Calculated properties

crystal  symmetry  theory  result
cubic ordered GaAs$_{0.75}$P$_{0.25}$  P-43m  r2SCAN  average linear TEC at T = 1000 K 7.0 10⁻⁶/K; average linear TEC at T = 1300 K 7.1 10⁻⁶/K
monoclinic bismuth titanate  C2/m  r2SCAN  Pugh's ductility index (B/G) 2.09; compressional wave velocity 4.34 km s⁻¹; shear wave velocity 2.34 km s⁻¹; average acoustic velocity 2.62 km s⁻¹; Debye temp. 332 K; κ$_{ph}$,min 0.91 W/(m K)